NaBa4Sb3O12 (space group Im-3m) was studied in GGA-PBE, where its cell volume V equals 592.4 Å³ and its number of formula units Z equals 2.
Bi2InTe3 (space group P-3m1) was studied in r2SCAN+rVV10, where its cell volume V (Z = 2) equals 399.8 Å³.
Within r2SCAN+rVV10, LaMg2MnP3 (space group P63/mmc) is found to have a cell volume V of 320.0 Å³ and a number of formula units Z of 2.
Within MS2, B1 LiCl is found to have a cell volume V (Z = 4) of 131.5 Å³ and a volume per atom of 16.44 Å³.